formula  space group  functional  result  experimental value
Ta5S8  C2/m  r2SCAN+rVV10  energy above the ground-state hull 35 meV/atom; atomization energy per atom 6.32 eV atom⁻¹; electronic density of states at the Fermi level N(EF) 0.19 per eV per atom; Sommerfeld parameter γ from the bare DOS at EF 5.9 mJ/(mol K²); ρ_calc 8.26 g cm⁻³; SOC-corrected formation energy -1.219 eV atom⁻¹  -
Mo2Co3Pt2Ni  I-4m2  PBEsol+DMFT  electronic specific-heat coefficient γ 18.480 mJ/(mol K²)  -
ErPdO2  R-3m  PBEsol+DMFT  electronic specific-heat coefficient γ 2.204 mJ/(mol K²)  -
cubic Laves phase LuCo2  Fd-3m  r²SCAN  energy above the ground-state hull 0.0 meV/atom; atomization energy per atom 4.79 eV atom⁻¹; electronic density of states at the Fermi level N(EF) 1.10 per eV per atom; Sommerfeld parameter γ from the bare DOS at EF 7.80 mJ/(mol K²); ρ_calc 11.09 g cm⁻³  Sommerfeld coefficient = 26.55 mJ/(mol K²) (zero field, at 0 K, low-temperature heat capacity)
TiVS3  P21/m  PBEsol+DMFT  electronic specific-heat coefficient γ 9.765 mJ/(mol K²)  -
Sr₂Rh₂Cu₁₅  R-3m  r²SCAN  energy above the ground-state hull 54 meV/atom; atomization energy per atom 3.87 eV atom⁻¹; electronic density of states at the Fermi level N(EF) 0.48 per eV per atom; Sommerfeld parameter γ from the bare DOS at EF 21.3 mJ/(mol K²); ρ_calc 8.21 g cm⁻³  -
La₂IrPdAg  P4/nmm  r²SCAN  energy above the ground-state hull 47 meV/atom; atomization energy per atom 5.05 eV atom⁻¹; electronic density of states at the Fermi level N(EF) 0.33 per eV per atom; Sommerfeld parameter γ from the bare DOS at EF 3.85 mJ/(mol K²); ρ_calc 9.40 g cm⁻³; SOC-corrected formation energy -0.626 eV atom⁻¹  -
Rh₃Au  Cmmm  PBEsol+DMFT  electronic specific-heat coefficient γ 21.780 mJ/(mol K²)  -
Li4FeO(PO4)2  C2/m  r2SCAN+U  energy above the ground-state hull 69 meV/atom; electronic density of states at the Fermi level N(EF) 0.11 per eV per atom; Sommerfeld parameter γ from the bare DOS at EF 4.3 mJ/(mol K²); ρ_calc 2.92 g cm⁻³  -
chalcopyrite CuGaTe₂  -  r2SCAN+rVV10  molar heat capacity at constant volume at 50 K 40.0 J/(mol K); molar heat capacity at constant volume at 100 K 72.4 J/(mol K); molar heat capacity at constant volume at 200 K 91.2 J/(mol K); molar heat capacity at constant volume at 298 K 95.6 J/(mol K); molar heat capacity at constant volume at 600 K 98.8 J/(mol K); molar heat capacity at constant volume at 1000 K 99.6 J/(mol K)  -
CaAu₁₀Zn₂  Fmmm  r²SCAN  energy above the ground-state hull 22 meV/atom; atomization energy per atom 3.29 eV atom⁻¹; electronic density of states at the Fermi level N(EF) 0.27 per eV per atom; Sommerfeld parameter γ from the bare DOS at EF 8.2 mJ/(mol K²); ρ_calc 14.9 g cm⁻³; SOC-corrected formation energy -0.274 eV atom⁻¹  -
Hf₅CuSn₃  P6₃/mcm  r2SCAN, harmonic  upper-to-lower edge frequency ratio of the lowest phonon band gap (r2SCAN, 1 if no gap) 1; zero-point energy (r2SCAN) 22.6 meV/atom; r2SCAN phonon entropy Sph(298 K) 370.8 J/(mol K)  -